First-principles data

compound, space group, case, functional, remark, result
AlRhIrO6, P-31c, -, DFT-HSE06, -, calculated Eg (one spin channel) 3.19 eV
ordered Cd0.875Zn0.125Te, F-43m, "neutral Te vacancy defect, Wyckoff position 16e at (0.87, 0.87, 0.87), Te-rich limit", r2SCAN+rVV10, -, unrelaxed formation energy E_f 3.80 eV; ΔM_net 0.0 μB
rubidium tetrachlorocuprate(II), P4/mmm, -, r2SCAN+rVV10 shifted to the HSE06 gap, -, photon energy at which the direct absorption coefficient reaches 1 μm⁻¹ 3.00 eV; calculated offset of the absorption onset above the band gap 0.04 eV; photon energy at which the direct absorption coefficient reaches 10 μm⁻¹ 3.00 eV; α at 589 nm (direct transitions only) 0.00 per μm; ideal PCE at 0.5 μm absorber thickness (direct transitions only) 1.7 %
PbSnSe2, P-1, -, BEEF-vdW, -, calculated minimum direct energy gap 0.799 eV
CaLaCrTaO6, Pc, -, r2SCAN+U and HSE06, -, "largest thickness-shear coupling k² 0.5 %; max. e31,f (clamped film) 0.38 C m⁻²; energy-harvesting figure of merit FOM_max 0.75 GPa"
ZrPtIn5, P4/mmm, -, DFT-r2SCAN, -, CIELAB lightness L* 80; CIE a* -2; CIE b* 0.00; CIELAB chroma C* 2
InTeI(20-1), P21/c, "I termination above Te and In, from the bulk band edges", DFT-HSE06, -, surface ionization energy 6.61 eV
MoGa, Cmcm, -, DFT-r2SCAN, without LO-TO splitting, top zone-centre optical mode 270 cm^-1
Cs6Ti2O7, P21/c, -, DFT-r2SCAN, -, 5p-projected electron count per Cs site in the occupied bands 5.9; DOS-weighted average of E − E_VBM over occupied Cs 5p states -7.52 eV; 3d-projected electron count per Ti site in the occupied bands 2.2; DOS-weighted average of E − E_VBM over occupied Ti 3d states -1.80 eV; 2p-projected electron count per O site in the occupied bands 5.1; DOS-weighted average of E − E_VBM over occupied O 2p states -1.18 eV
orthorhombic perovskite barium cerium oxide, Pnma, -, DFT-r2SCAN, -, mean Ba Bader volume 24.2 Å³; mean Ce Bader volume 15.5 Å³; mean O Bader volume 15.3 Å³
HfCoAs, F-43m, -, DFT-r2SCAN, -, elastic shear modulus 93.0 GPa; Young's modulus 236 GPa; Poisson ratio (ν) 0.27; calculated density 10.8 g/cm^3; K 171 GPa; AU 0.01
CuAu3, I4/mmm, -, DFT-r2SCAN, -, nearest-neighbour Au–Au distance 2.82 angstrom; first-neighbor distance r(Cu–Au) 2.82 angstrom